compound, space group, system, theory, remark, highest power factor normalised by the relaxation time at room temperature with a Seebeck coefficient of magnitude no less than 100 microvolts per K [×10¹⁰ W/(m K² s)]
LaSiP3, P21/c, electrons, r²SCAN + spin-orbit coupling, "The undoped crystal's own electrons and holes change the coefficient by 10 μV/K or more up to 10¹⁸ per cm³ at 900 K, and the second set's often at heavier doping and lower temperature too. Those values hang on the gap, and on giving electrons and holes the same relaxation time. r2SCAN usually makes a gap too narrow. HSE06 gives these bands a gap of 1.27 eV", 17